crystal	functional	result
hexagonal BN(0001) covered by ZnTiO$_{3}$(0001)	r²SCAN+rVV10 with HSE06 band edges	valence offset (film less substrate) 0.507 eV; conduction offset (film less substrate) -0.249 eV
Te(10-10) covered by K$_{3}$Bi(10-10)	r²SCAN+rVV10 with HSE06 band edges	valence offset (film less substrate) 0.35 eV
CuGaS$_{2}$(101) covered by ZnSe(110)	r²SCAN+rVV10 with HSE06 band edges	valence offset (film less substrate) -0.30 eV; conduction offset (film less substrate) -0.14 eV
cubic ZnS(110) covered by Sr$_{3}$BiN(110)	r²SCAN+rVV10 with HSE06 band edges	valence offset (film less substrate) 2.54 eV; conduction offset (film less substrate) -0.139 eV
P63/mmc MoS2(0001) on R-3c Al2O3(0001)	r²SCAN+rVV10 with HSE06 band edges	valence offset (film less substrate) 1.37 eV; conduction offset (film less substrate) -5.38 eV
LaSF(001) covered by ZnIn$_{2}$Se$_{4}$(100)	r²SCAN+rVV10 with HSE06 band edges	valence offset (film less substrate) -0.08 eV; conduction offset (film less substrate) -0.61 eV
P-4m2 AlInP2(112) [zincblende (110)] on F-43m BAs(110)	r²SCAN+rVV10 with HSE06 band edges	valence offset (film less substrate) -0.59 eV; conduction offset (film less substrate) -0.15 eV
trigonal Si$_{3}$N$_{4}$(10-10) covered by BaSe(100)	r²SCAN+rVV10 with HSE06 band edges	valence offset (film less substrate) 0.98 eV; conduction offset (film less substrate) -2.50 eV